{"compound": "Cu2PdZr", "space_group": "No. 59", "method": "r²SCAN", "conventional cell volume [Å³]": 119.1, "number of atoms in the cell": 8}
{"compound": "Ag2CdGeTe3Se", "space_group": "Cm", "method": "r²SCAN+rVV10", "conventional cell volume [Å³]": 482.2, "number of atoms in the cell": 16}
{"compound": "SrMg4Ge3", "space_group": "P4/mmm", "method": "PBEsol", "conventional cell volume (8 atoms) [Å³]": 178.8, "volume per atom [Å³]": 22.35}
{"compound": "Mn5C3", "space_group": "No. 140", "method": "PBEsol", "conventional cell volume (32 atoms) [Å³]": 255.6}
{"compound": "InHf3", "space_group": "No. 194", "method": "LAK", "conventional cell volume [Å³]": 181.6, "number of formula units Z": 2}
{"compound": "Ga2MgSiN4", "space_group": "No. 121", "method": "PBEsol", "conventional cell volume (Z = 2) [Å³]": 175.5}
{"compound": "C13H11BrO2S", "space_group": "No. 2", "method": "r²SCAN+rVV10", "conventional cell volume [Å³]": 583.0, "number of atoms in the cell": 56, "volume per atom [Å³]": 10.41}
{"compound": "MoNbMnO6", "space_group": "No. 102", "method": "r²SCAN+U", "conventional cell volume (18 atoms) [Å³]": 208.3}